First-principles data

Within r2SCAN meta-GGA, a neutral v$_\text{N}$ center (site 14 of 16) in ordered Si$_{1.25}$Ge$_{1.75}$N$_{4}$ (P1, No. 1) (28-atom supercell, elemental reference states) is found to have a formation energy of 3.96 eV. Within DFT (PBEsol), a neutral Se vacancy (site 4 of 4) in NaCr5Se8 (C2/m) (28-atom cell, from the pure elements) (remark: doubtful: it relaxed to a cell whose proportions differ from the given one's by over 8%) is found to have a formation energy of 2.45 eV. A neutral Nb vacancy (next to 3 Cu, 1 Ru and 4 W) in Nb4W2RuCu (R-3m) (32-atom cell, from the pure elements) was studied in r2SCAN meta-GGA, where its formation energy equals 3.51 eV. Within r2SCAN meta-GGA, a neutral v$_\text{Pd}$ center in PdNiAs (P-62m, No. 189) (Pd-rich chemical potentials) is found to have a formation energy of 0.25 eV. Within r2SCAN meta-GGA, a neutral v$_\text{Ge}$ center in A15 Mo$_{3}$Ge (Ge-rich chemical potentials) is found to have a formation energy of 2.98 eV. Within DFT (PBEsol), a neutral Cu$_\text{i}$ center in Cr$_{2}$MgTe$_{4}$ (Fd-3m, No. 227) (28-atom supercell, elemental reference states) is found to have a formation energy of 0.73 eV. Within r2SCAN meta-GGA, a neutral v$_\text{Ag}$ center in Al$_{4}$AgTi$_{3}$ (P2/m, No. 10) (32-atom supercell, elemental reference states) is found to have a formation energy of 0.75 eV. Within r2SCAN meta-GGA, a neutral v$_\text{Zr}$ center (15-fold site) in Zn$_{7}$Pd$_{2}$Zr$_{3}$ (C2/m, No. 12) (36-atom supercell, elemental reference states) is found to have a formation energy of 1.38 eV. A neutral v$_\text{Au}$ center in InAuBa$_{2}$O$_{4}$ (P4/mmm, No. 123) (32-atom supercell, elemental reference states) was studied in DFT (PBEsol), where its formation energy equals 1.70 eV. Within r2SCAN meta-GGA, a neutral Va$_\text{Ag}$ center in monoclinic silver orthovanadate (lattice site 4a (0 0 0), μ_Ag at the Ag-rich limit) is found to have a formation energy of 0.67 eV. A neutral v$_\text{Hf}$ center in ordered Hf$_{0.5}$Zr$_{0.5}$As$_{0.5}$P$_{0.5}$ (P-6m2, No. 187) (32-atom supercell, elemental reference states) was studied in r²SCAN+SOC (remark: doubtful: it includes the strain energy of another functional's geometry), where its formation energy equals 3.32 eV. Within PET-OMat-S (machine-learned potential), a neutral Cd$_\text{i}$ center in Cd$_{11}$Eu (I4$_{1}$/amd, No. 141) (24-site supercell, μ_Cd at the Cd-rich limit) is found to have a formation energy of 0.84 eV.